{"formula": "Pt-Zn-Ga compound PtZnGa2", "sg": "Cmcm, No. 63", "xc": "r²SCAN", "E_above_hull [meV/atom]": 34, "cohesive energy [eV atom⁻¹]": 3.65, "total DOS at the Fermi energy [per eV per atom]": 0.27, "bare Sommerfeld coefficient [mJ/(mol K²)]": 2.56, "volumetric mass density [g/cm^3]": 10.28, "ΔEf with SOC [eV atom⁻¹]": -0.434}
{"formula": "cobalt zirconium ruthenium oxide (CoZrRuO6)", "sg": "P-31c, No. 163", "xc": "PET-OMat, harmonic, on a structure that the potential relaxed and DFT didn't", "first phononic band gap edge ratio from a machine-learned interatomic potential (upper/lower, 1 when there is no gap)": 1.11, "EZP (ML potential) [meV/atom]": 68.1, "vibrational entropy at 298 K from a machine-learning potential [J/(mol K)]": 157.5}
{"formula": "ordered Hf0.5Ti0.5IrCoGa", "sg": "P-4m2, No. 115", "xc": "PBEsol+DMFT", "electronic specific heat coefficient Cel/T [mJ/(mol K²)]": 22.100}
{"formula": "vanadium iron phosphide (VFeP)", "sg": "Pnma, No. 62", "xc": "PBEsol+DMFT", "electronic specific heat coefficient Cel/T [mJ/(mol K²)]": 3.606}
{"formula": "Ba2NO3Os", "sg": "Cmcm, No. 63", "xc": "r2SCAN, quasi-harmonic to first order, at constant pressure, with the electrons' part, if any", "constant-pressure heat capacity Cp at room temperature computed with the r2SCAN functional [J/(mol K)]": 146.3}
{"formula": "Sc-Ir-In compound Sc3Ir2In4", "sg": "P-6, No. 174", "xc": "r²SCAN", "E_above_hull [meV/atom]": 0.0, "cohesive energy [eV atom⁻¹]": 4.69, "total DOS at the Fermi energy [per eV per atom]": 0.41, "bare Sommerfeld coefficient [mJ/(mol K²)]": 8.64, "volumetric mass density [g/cm^3]": 9.00, "ΔEf with SOC [eV atom⁻¹]": -0.699}
{"formula": "silver magnesium gallium selenide (AgMg2GaSe4)", "sg": "I-42m, No. 121", "xc": "r2SCAN+rVV10", "Cv(50 K) [J/(mol K)]": 69.6, "Cv(100 K) [J/(mol K)]": 125.6, "Cv(200 K) [J/(mol K)]": 172.8, "Cv(298 K) [J/(mol K)]": 186.4, "Cv(600 K) [J/(mol K)]": 196.0, "Cv(1000 K) [J/(mol K)]": 198.4}
{"formula": "La-Y-Al compound LaYAl", "sg": "I4mm, No. 107", "xc": "r²SCAN", "E_above_hull [meV/atom]": 95, "cohesive energy [eV atom⁻¹]": 4.12, "total DOS at the Fermi energy [per eV per atom]": 0.71, "bare Sommerfeld coefficient [mJ/(mol K²)]": 5.04, "volumetric mass density [g/cm^3]": 4.81}